Calculated properties

r²SCAN+rVV10 predicts that strontium copper arsenide (SrCuAs) (P63/mmc) has a volume of the conventional unit cell (Z = 2) of 131.9 Å³.
HSE06 gives MgBe2F6 (I4/mmm) a unit cell volume (Z = 4) of 781.6 Å³.
PBEsol gives scandium manganese chloride (ScMnCl5) (C2/c) a conventional cell volume (Z = 4) of 764.4 Å³.
HISS predicts that AgNi2IO6 (R3) (remark: not the ground state) has a unit cell volume (hexagonal axes) of 343.5 Å³ and a number of atoms in the cell of 30.
PBE gives YRuB2 (Pnma) a unit-cell volume of 200.2 Å³, a number of formula units Z of 4 and a volume per atom of 12.51 Å³.
PW91 gives AgCuIn (Imma) a unit-cell volume (Z = 4) of 215.3 Å³ and a volume per atom of 17.95 Å³.
r2SCAN gives L10 MnRh a unit cell volume of 27.64 Å³, a number of formula units Z of 1 and a volume per atom of 13.82 Å³.
PBEsol gives Zn6TiO8 (Fm-3m) a unit cell volume of 620.7 Å³ and a number of atoms in the cell of 60.
HSE06 predicts that tin niobium oxide (Sn3Nb4O16) (Immm) has a cell volume V (46 atoms) of 564.0 Å³.
PBE gives MgZnSi2N4 (P2/m) a volume of the unit cell of 69.64 Å³, a number of atoms in the cell of 8 and a volume per atom of 8.706 Å³.
LDA gives Na2MnO3 (C2/m) (remark: not the ground state) a unit cell volume of 236.8 Å³ and a number of atoms in the cell of 24.
r²SCAN+rVV10 predicts that C10H11N3OS (P-1) has a volume of the conventional unit cell of 504.4 Å³ and a number of atoms in the cell of 52.
r²SCAN+rVV10 predicts that CsKZn2As2 (P-3m1) has a conventional cell volume of 167.2 Å³, a number of formula units Z of 1 and a volume per atom of 27.87 Å³.
r²SCAN+rVV10 gives the Co-Ni compound Co8Ni (I4/mmm) a volume of the unit cell (18 atoms) of 192.2 Å³.
r2SCAN predicts that the Ti-Hf-Zn compound Ti2HfZn (I4/mmm) has a cell volume V (8 atoms) of 138.9 Å³.
r2SCAN predicts that the Sc-Mg-Ag compound Sc4Mg3Ag3 (P4/mmm) has a volume of the conventional unit cell (10 atoms) of 208.8 Å³ and a volume per atom of 20.88 Å³.
r2SCAN gives neodymium palladium germanide (NdPd2Ge) (Pnma) a unit cell volume of 306.9 Å³, a number of formula units Z of 4 and a volume per atom of 19.18 Å³.
SevenNet-l3i5 (machine-learned potential) gives InPS2 (P-6m2) a cell volume V of 82.43 Å³ and a number of formula units Z of 1.
r2SCAN gives Sc2NH (P3m1) a unit-cell volume (4 atoms) of 48.56 Å³ and a volume per atom of 12.14 Å³.
PBEsol gives Tl3SeO4F (I4/mcm) a unit cell volume (36 atoms) of 655.5 Å³.
PET-OMAD-S (machine-learned potential) predicts that the Ag-Pd-Sn compound Ag5PdSn2 (Pmm2) has a volume of the unit cell (Z = 1) of 140.6 Å³ and a volume per atom of 17.58 Å³.
LDA predicts that the La-Ir compound LaIr3 (R-3m) has a unit-cell volume (hexagonal axes, Z = 9) of 645.8 Å³.
r2SCAN gives hexagonal lanthanum oxysulphide (P-3m1) a unit cell volume (5 atoms) of 99.35 Å³.
r2SCAN gives platinum gallium silicide (PtGaSi) (R-3m) a conventional cell volume (hexagonal axes, 18 atoms) of 298.8 Å³.